Calculated properties

Formula  Space group  Theory  Remark  Result
tetragonal Ru2W2CN  #119  SevenNet-l3i5 (machine-learned potential)  -  volume of the unit cell (Z = 2) 148.4 Å³; volume per atom 12.37 Å³
orthorhombic SnSi7  #38  r²SCAN  -  volume of the unit cell 348.5 Å³; number of formula units Z 2
hexagonal ThAuCd  #189  r²SCAN  -  volume of the unit cell (Z = 3) 217.2 Å³
monoclinic C6H8N2O2  #14  HSE06+D3(BJ)  -  volume of the unit cell (36 atoms) 313.5 Å³
tetragonal PbMo2O8  #82  r²SCAN+U  -  volume of the unit cell (Z = 2) 283.6 Å³
ScRh2Si  Pnma  GGA-PBE  -  volume of the unit cell 247.8 Å³; number of formula units Z 4; volume per atom 15.49 Å³
trigonal Li2YbO2  #164  r²SCAN  -  volume of the unit cell 52.60 Å³; number of formula units Z 1
In2Al5BN8  P3m1  GGA-PBE  -  volume of the unit cell (16 atoms) 181.5 Å³; volume per atom 11.35 Å³
tetragonal Ru5Mn3  #139  r²SCAN  not the ground state; doubtful  volume of the unit cell (Z = 2) 218.7 Å³; volume per atom 13.67 Å³
tetragonal MnCo4In5  #123  PET-OMat-S (machine-learned potential)  -  volume of the unit cell (10 atoms) 157.2 Å³
LiInS2  R-3m  r²SCAN+rVV10  -  volume of the unit cell (hexagonal axes) 222.4 Å³; number of atoms in the cell 12; volume per atom 18.53 Å³
cubic LiNbOsSi  #216  N12  -  volume of the unit cell (Z = 4) 215.4 Å³
orthorhombic RbAlF4  #63  r²SCAN+rVV10  -  volume of the unit cell (Z = 4) 349.9 Å³; volume per atom 14.58 Å³
BiInO3  Pcca  r²SCAN  -  volume of the unit cell 312.6 Å³; number of atoms in the cell 20
monoclinic Cu2CdGeS2Se2  #5  r²SCAN  -  volume of the unit cell (Z = 2) 342.2 Å³
monoclinic Cu2SnPS4F  #4  r²SCAN+rVV10  -  volume of the unit cell (18 atoms) 334.1 Å³